Calculated properties

At the r2SCAN level, LiCu6Al6 (Immm) shows an energy above the convex hull of 0.0 meV/atom, an E_coh per atom of 3.82 eV per atom, a DOS at EF of 0.33 per eV per atom, a Sommerfeld parameter γ from the bare DOS at EF of 10.0 mJ/(mol K²) and a ρ_calc of 5.11 g cm⁻³.
According to r2SCAN, Ga2 Mn2 V3 (R-3m) has an energy above the convex hull of 32 meV/atom, an E_coh per atom of 4.00 eV per atom, a DOS at EF of 0.19 per eV per atom, a Sommerfeld parameter γ from the bare DOS at EF of 3.15 mJ/(mol K²) and a ρ_calc of 7.04 g cm⁻³.
According to r2SCAN, O8 Pd7 (Pm-3) has an energy above the convex hull of 73 meV/atom, an E_coh per atom of 3.92 eV per atom, a DOS at EF of 0.30 per eV per atom, a Sommerfeld parameter γ from the bare DOS at EF of 10.8 mJ/(mol K²) and a ρ_calc of 7.94 g cm⁻³.
According to r2SCAN, Ag3 Ir2 Li1 O6 (C2/m) has an energy above the convex hull of 24 meV/atom, an E_coh per atom of 4.25 eV per atom, a DOS at EF of 0.24 per eV per atom, a Sommerfeld parameter γ from the bare DOS at EF of 6.7 mJ/(mol K²), a ρ_calc of 8.87 g cm⁻³ and a formation energy with SOC of -0.815 eV per atom.
According to r2SCAN, Ir1 Ta4 (I4/m) has an energy above the convex hull of 94 meV/atom, an E_coh per atom of 8.13 eV per atom, a DOS at EF of 0.55 per eV per atom, a Sommerfeld parameter γ from the bare DOS at EF of 6.45 mJ/(mol K²), a ρ_calc of 17.79 g cm⁻³ and a formation energy with SOC of -0.354 eV per atom.
At the r2SCAN+rVV10 level, O4 P1 Sn2 (C2) shows an energy above the convex hull of 98 meV/atom, an E_coh per atom of 4.91 eV per atom, a DOS at EF of 0.07 per eV per atom, a Sommerfeld parameter γ from the bare DOS at EF of 1.12 mJ/(mol K²), a ρ_calc of 4.39 g cm⁻³ and a formation energy with SOC of -1.780 eV per atom.
At the r2SCAN level, MgRuSn2 (Cmcm) shows an energy above the convex hull of 16 meV/atom, an E_coh per atom of 3.82 eV per atom, a DOS at EF of 0.24 per eV per atom, a Sommerfeld parameter γ from the bare DOS at EF of 2.24 mJ/(mol K²), a ρ_calc of 7.59 g cm⁻³ and a formation energy with SOC of -0.185 eV per atom.
According to r2SCAN, FeNi9Si2 (P4/mmm) has an energy above the convex hull of 15 meV/atom, an E_coh per atom of 4.98 eV per atom, a DOS at EF of 0.46 per eV per atom, a Sommerfeld parameter γ from the bare DOS at EF of 13.1 mJ/(mol K²) and a ρ_calc of 8.38 g cm⁻³.
At the r2SCAN level, Ge1 Pd5 Ti6 (Cmmm) shows an energy above the convex hull of 66 meV/atom, an E_coh per atom of 4.92 eV per atom, a DOS at EF of 0.74 per eV per atom, a Sommerfeld parameter γ from the bare DOS at EF of 20.9 mJ/(mol K²) and a ρ_calc of 7.95 g cm⁻³.
According to r2SCAN, Ag1 Al1 Au4 (Cmmm) has an energy above the convex hull of 23 meV/atom, an E_coh per atom of 3.53 eV per atom, a DOS at EF of 0.30 per eV per atom, a Sommerfeld parameter γ from the bare DOS at EF of 4.20 mJ/(mol K²), a ρ_calc of 14.19 g cm⁻³ and a formation energy with SOC of -0.175 eV per atom.
At the r2SCAN level, Cr1 Ti1 W2 (F-43m) shows an energy above the convex hull of 119 meV/atom, an E_coh per atom of 5.96 eV per atom, a DOS at EF of 0.88 per eV per atom, a Sommerfeld parameter γ from the bare DOS at EF of 8.28 mJ/(mol K²), a ρ_calc of 12.94 g cm⁻³ and a formation energy with SOC of 0.081 eV per atom.
At the r2SCAN level, Fe1 N4 Pu2 Sr1 (Cmcm) shows an energy above the convex hull of 1 meV/atom, an E_coh per atom of 5.15 eV per atom, a DOS at EF of 0.36 per eV per atom, a Sommerfeld parameter γ from the bare DOS at EF of 6.80 mJ/(mol K²), a ρ_calc of 9.58 g cm⁻³ and a formation energy with SOC of -1.174 eV per atom.
At the r2SCAN level, As1 Nb1 Zr1 (Pnma) shows an energy above the convex hull of 0.0 meV/atom, an E_coh per atom of 5.99 eV per atom, a DOS at EF of 0.46 per eV per atom, a Sommerfeld parameter γ from the bare DOS at EF of 3.27 mJ/(mol K²) and a ρ_calc of 7.85 g cm⁻³.
At the r2SCAN level, Co2 In1 Ti1 (P4/mmm) shows an energy above the convex hull of 40 meV/atom, an E_coh per atom of 4.36 eV per atom, a DOS at EF of 0.49 per eV per atom, a Sommerfeld parameter γ from the bare DOS at EF of 4.68 mJ/(mol K²) and a ρ_calc of 8.18 g cm⁻³.
According to r2SCAN, F1 La4 N3 (Cmmm) has an energy above the convex hull of 23 meV/atom, an E_coh per atom of 5.81 eV per atom, a DOS at EF of 0.34 per eV per atom, a Sommerfeld parameter γ from the bare DOS at EF of 6.40 mJ/(mol K²) and a ρ_calc of 7.00 g cm⁻³.
According to r2SCAN, La1 Zn1 Zr2 (P4mm) has an energy above the convex hull of 108 meV/atom, an E_coh per atom of 4.26 eV per atom, a DOS at EF of 1.15 per eV per atom, a Sommerfeld parameter γ from the bare DOS at EF of 10.84 mJ/(mol K²) and a ρ_calc of 6.60 g cm⁻³.